DFT results

1. orthorhombic inverse perovskite Ca3SiO (Pnma): MACE-MPA-0 (machine-learned potential) unit cell volume (20 atoms) 430.9 Å³, volume per atom 21.54 Å³
2. Y2WMoGe2C (Cm): DFT (r2SCAN) unit cell volume (14 atoms) 253.5 Å³, volume per atom 18.11 Å³
3. TlCuTiSe3 (P21/m): PET-OMAD-S (machine-learned potential) volume of the conventional unit cell 264.9 Å³, number of atoms in the cell 12
4. InB3AsPSb2 (P1): HSE12 conventional cell volume 145.1 Å³, number of formula units Z 1
5. Pt4Au (C2/m): WC cell volume V (Z = 2) 155.8 Å³
6. A15 Mo3Si (Pm-3n): DFT (PBEsol) cell volume V 114.8 Å³, number of formula units Z 2
7. Ba2SrTi3O9 (P4mm): PET-OMAD-S (machine-learned potential) cell volume V (15 atoms) 186.1 Å³, volume per atom 12.41 Å³
8. Sc4Si3 (I-43d): DFT (r2SCAN) cell volume V (28 atoms) 549.1 Å³